DFT results

With RPBE, we obtain for GaLa₃O₆(110) (Cmc2₁, no. 36) (remark: on (110), next to La and O) a barrier to splitting gaseous H2 in RPBE of 0.50 eV, a transition-state energy for splitting H2 in RPBE of 0.50 eV and an energy of H2's fragments side by side in RPBE of 0.12 eV.